DFT results

Crystal	Symmetry	Theory	Optical permittivity ε_opt	Index of refraction (n)	Birefringence magnitude	Electronic zero-frequency reflectivity R(0)	Electronic polarizability [Å³ per formula unit]
cubic strontium scandate	Fd-3m	hybrid DFT (HSE06)	3.56	1.89	0.000	0.094	10.9